First-principles data

formula  theory  assured DOS mass m_d* for holes from HSE06 [m_e]
zincblende AlAs  hybrid DFT (HSE06)  0.91